[SevenNet-0 (machine-learned potential)] VAg4 [Fmmm, no. 69]: unit cell volume = 338.7 Å³, number of formula units Z = 4
[vdW-DF-cx] SrNb2Se6 [P-31m]: unit cell volume = 248.3 Å³, number of formula units Z = 1
[optB86b-vdW] ZrRu2Sn [Fm-3m, no. 225]: unit cell volume (16 atoms) = 266.3 Å³
[PET-OMAD-S (machine-learned potential)] ilmenite-type magnesium metastannate: unit cell volume (hexagonal axes) = 340.3 Å³, number of formula units Z = 6
[SevenNet-l3i5 (machine-learned potential)] MnP-type PtGe [Pnma]: unit cell volume = 135.5 Å³, number of formula units Z = 4
[r²SCAN] Na3AgBr3I [Cm, no. 8]: unit cell volume (16 atoms) = 569.5 Å³, volume per atom = 35.59 Å³
[rigid-ion Morse (force field)] TiSi2O6 [C222, no. 21]: unit cell volume (Z = 2) = 279.3 Å³
[r²SCAN] Nd2Ni2In [Cmmm, no. 65]: unit cell volume = 220.3 Å³, number of atoms in the cell = 10
[PBEsol] KCuSi2 [P4/mmm, no. 123]: unit cell volume = 157.6 Å³, number of formula units Z = 1
[PBE] Tl4PbSe3 [I4/mcm, no. 140]: unit cell volume = 956.5 Å³, number of atoms in the cell = 32, volume per atom = 29.89 Å³
[PET-OMat-S (machine-learned potential)] Sc6Cu4AlIn [Pmmm, no. 47]: unit cell volume = 221.9 Å³, number of atoms in the cell = 12
[PET-OMat-S (machine-learned potential)] SrPdFeP2 [F222, no. 22]: unit cell volume = 366.0 Å³, number of formula units Z = 4
[PBEsol] Li2Mo3Ir15 [C2/m, no. 12]: unit cell volume (Z = 6) = 1667 Å³
[HSE06] Tl2TeBr6 [P4/mnc, no. 128]: unit cell volume = 639.2 Å³, number of atoms in the cell = 18
[PBE] Ta4Fe2B [Fd-3m, no. 227]: unit cell volume = 1636 Å³, number of atoms in the cell = 112
[r²SCAN] RbTaS2 [P6_3/mmc, no. 194]: unit cell volume (8 atoms) = 167.5 Å³